DFT results

Formula; Space group; Method; Result
ScIrB4; Pbam; r²SCAN; "EFG Vzz (Sc) -0.45 ×10²¹ V/m²; Sc-site field-gradient asymmetry parameter 0.31; abs(CQ) for Sc 2.39 MHz; highest pure quadrupole resonance frequency of scandium 0.507 MHz"
KIn3I8; C2/m; r2SCAN+rVV10; "EFG Vzz (K) -1.18 ×10²¹ V/m²; K-site field-gradient asymmetry parameter 0.30; abs(CQ) for K 1.72 MHz; highest pure quadrupole resonance frequency of potassium 0.873 MHz"
SrRuF6; R-3m; r²SCAN; "EFG Vzz (Sr) 3.54 ×10²¹ V/m²; Sr-site field-gradient asymmetry parameter 0.56; abs(CQ) for Sr 26.1 MHz; highest pure quadrupole resonance frequency of strontium 4.24 MHz; EFG Vzz (Ru) 25.0 ×10²¹ V/m²; Ru-site field-gradient asymmetry parameter 0.33"
m = 4 monophosphate tungsten bronze W2O4(PO4); -; r2SCAN+U; "EFG Vzz (P) 0.31 ×10²¹ V/m²; P-site field-gradient asymmetry parameter 0.64"
BiMn2SnO6; P1; r2SCAN+U; "EFG Vzz (Bi) 15.2 ×10²¹ V/m²; Bi-site field-gradient asymmetry parameter 0.56; abs(CQ) for Bi 155 MHz; highest pure quadrupole resonance frequency of bismuth 25.2 MHz; EFG Vzz (Sn) 6.39 ×10²¹ V/m²; Sn-site field-gradient asymmetry parameter 0.59"
Zr2Pt2GaSb; I-42d; r²SCAN; "EFG Vzz (Zr) -2.83 ×10²¹ V/m²; Zr-site field-gradient asymmetry parameter 0.94; abs(CQ) for Zr 12.0 MHz; highest pure quadrupole resonance frequency of zirconium 3.21 MHz; EFG Vzz (Ga) -0.63 ×10²¹ V/m²; Ga-site field-gradient asymmetry parameter 0.00"
V2CrRh; P4/mmm; r²SCAN; "EFG Vzz (V) 0.35 ×10²¹ V/m²; V-site field-gradient asymmetry parameter 0.00; abs(CQ) for V 0.435 MHz; highest pure quadrupole resonance frequency of vanadium 0.093 MHz; EFG Vzz (Cr) 2.20 ×10²¹ V/m²; Cr-site field-gradient asymmetry parameter 0.00"
CoSn(PO4)2; P2_1/m; r2SCAN+U; "EFG Vzz (Co) 10.3 ×10²¹ V/m²; Co-site field-gradient asymmetry parameter 0.41; abs(CQ) for Co 105 MHz; highest pure quadrupole resonance frequency of cobalt 22.1 MHz; EFG Vzz (Sn) 8.24 ×10²¹ V/m²; Sn-site field-gradient asymmetry parameter 0.79"
Rb2PbI2F2; I4/mmm; r2SCAN+rVV10; "EFG Vzz (I) 15.7 ×10²¹ V/m²; I-site field-gradient asymmetry parameter 0.00; abs(CQ) for I 261 MHz; highest pure quadrupole resonance frequency of iodine 78.3 MHz; EFG Vzz (F) 4.65 ×10²¹ V/m²; F-site field-gradient asymmetry parameter 0.40"
NiAuGa; C2/m; r²SCAN; "EFG Vzz (Ni) 0.69 ×10²¹ V/m²; Ni-site field-gradient asymmetry parameter 0.42; abs(CQ) for Ni 2.69 MHz; highest pure quadrupole resonance frequency of nickel 1.38 MHz; EFG Vzz (Ga) -3.44 ×10²¹ V/m²; Ga-site field-gradient asymmetry parameter 0.18"
Zr4RuN2; Cmcm; r²SCAN; "EFG Vzz (Ru) -11.6 ×10²¹ V/m²; Ru-site field-gradient asymmetry parameter 0.63; abs(CQ) for Ru 129 MHz; highest pure quadrupole resonance frequency of ruthenium 36.2 MHz; EFG Vzz (N) -0.40 ×10²¹ V/m²; N-site field-gradient asymmetry parameter 0.41"
ordered K0.5Na0.5S; P-62m; r2SCAN+rVV10; "EFG Vzz (K) -0.80 ×10²¹ V/m²; K-site field-gradient asymmetry parameter 0.26; abs(CQ) for K 1.16 MHz; highest pure quadrupole resonance frequency of potassium 0.589 MHz; EFG Vzz (Na) 0.147 ×10²¹ V/m²; Na-site field-gradient asymmetry parameter 0.82"
La5InSe8; I-4; r2SCAN+rVV10; "EFG Vzz (In) 3.48 ×10²¹ V/m²; In-site field-gradient asymmetry parameter 0.00; abs(CQ) for In 65.0 MHz; highest pure quadrupole resonance frequency of indium 10.8 MHz"
BaCeI4; C2/c; r2SCAN+U; "EFG Vzz (Ba) 4.10 ×10²¹ V/m²; Ba-site field-gradient asymmetry parameter 0.67; abs(CQ) for Ba 23.4 MHz; highest pure quadrupole resonance frequency of barium 12.5 MHz"
Ba2PdIrO6; I4/m; r²SCAN; "EFG Vzz (Ba) -4.95 ×10²¹ V/m²; Ba-site field-gradient asymmetry parameter 0.03; abs(CQ) for Ba 28.2 MHz; highest pure quadrupole resonance frequency of barium 14.1 MHz"
Mg2TaPd9; P4/mmm; r²SCAN; "EFG Vzz (Mg) 0.24 ×10²¹ V/m²; Mg-site field-gradient asymmetry parameter 0.00; abs(CQ) for Mg 1.14 MHz; highest pure quadrupole resonance frequency of magnesium 0.341 MHz"